When BaGdCuO2(BO3) (space group P4bm) is calculated with r2SCAN+U, the volume of the unit cell is 222.8 Å³ and the number of atoms in the cell is 18.
We ran optB88-vdW on WSnS4 (space group P1) and found that its volume of the unit cell (6 atoms) is 129.8 Å³ and its volume per atom is 21.64 Å³.
When HfGe3Si2N8 (space group Pm) is calculated with PET-MAD-S 1.6 (machine-learned potential), the volume of the unit cell (14 atoms) is 172.9 Å³.
When YMn2Co (space group P-1) is calculated with DFT-r2SCAN, the volume of the unit cell (Z = 20) is 1411 Å³.
When CsNiCl3 (space group P63/mmc) is calculated with DFT-r2SCAN, the volume of the unit cell (Z = 2) is 268.8 Å³.
When AgHg3SbO6 (space group R-3c) is calculated with SevenNet-l3i5+D3(BJ) (machine-learned potential), the volume of the unit cell (hexagonal axes) is 1020 Å³ and the number of formula units Z is 6.
We ran SevenNet-l3i5 (machine-learned potential) on BaCO3 (space group Ama2) and found that its volume of the unit cell is 350.7 Å³, its number of atoms in the cell is 20 and its volume per atom is 17.53 Å³.
We ran PET-OMat-S (machine-learned potential) on Fe4Mn3Ni (space group Pmmm) and found that its volume of the unit cell (8 atoms) is 89.61 Å³ and its volume per atom is 11.20 Å³.
When Ti6Nb4CoPd (space group I4/mmm) is calculated with DFT-PBEsol, the volume of the unit cell (Z = 2) is 379.8 Å³.
When ZrMo2O8 (space group C2/m) is calculated with rev-vdW-DF2, the volume of the unit cell is 330.8 Å³ and the number of atoms in the cell is 22.
We ran r2SCAN+rVV10 on KSbO3 (space group R-3) and found that its volume of the unit cell (hexagonal axes, Z = 6) is 455.1 Å³ and its volume per atom is 15.17 Å³.
When MgSiF6 (space group R-3) is calculated with DFT-r2SCAN, the volume of the unit cell (hexagonal axes, Z = 3) is 268.8 Å³.